Calculated properties

r²SCAN gives CaLa2MgIr (space group P4/mmm) an energy above the convex hull of 90 meV atom⁻¹, an E_coh of 4.12 eV per atom, a Fermi-level density of states of 0.55 per eV per atom, a γ_bare of 6.45 mJ/(mol K²), a crystallographic density D_x of 5.33 g/cm^3 and a heat of formation with spin-orbit effects included of -0.344 eV per atom.